DFT results

Crystal; Space group; System; Theory; Result
(110)-oriented ZrCaSiO₅ surface; C2/c, no. 15; O termination above CaSiO, O and O, from the bulk band edges; r²SCAN; VBM depth below vacuum 7.0 eV
(011̄5)-oriented Zr₄CaS₈ surface; R3̄m, no. 166; -; r²SCAN+rVV10; surface energy σ 0.6 J/m²
PrAu2Si2; I4/mmm; -; r²SCAN; "average phonon frequency of the Pr atoms 105 cm⁻¹; average phonon frequency of the Au atoms 73 cm⁻¹; average phonon frequency of the Si atoms 275 cm⁻¹"
Cu2GeTe3; Cc; -; PBEsol; electronic density of states near the Fermi level (within about 0.4 eV) 0.248 states/eV per atom
CuMn3(PO4)4; Pm; -; r²SCAN+U; "modulus of rigidity 53.4 GPa; modulus of elasticity 125 GPa; Poisson ratio (ν) 0.17; theoretical density 3.78 g/cm³; bulk modulus 63.9 GPa; universal anisotropy factor A_U 0.48"
B2 AuCs; -; -; r²SCAN; compression modulus 14 GPa
PdMn₄Hf₅; P4/mmm, no. 123; -; r²SCAN; "V_zz(Pd) -7.33 ×10²¹ V/m²; quadrupole asymmetry parameter for palladium 0.00; Pd quadrupolar coupling constant C_Q (absolute value) 117 MHz; highest pure quadrupole resonance frequency of palladium 35.1 MHz"
In₃Zr; I4/mmm, no. 139; -; r²SCAN; "maximum phonon frequency 195 cm⁻¹; mean phonon frequency 118 cm⁻¹; Debye temperature θ_D from the average phonon frequency 226 K; largest gap in the phonon spectrum 0 cm⁻¹; zero-point energy 21.9 meV atom⁻¹; constant-volume specific heat capacity at 298 K 0.222 J/g·K"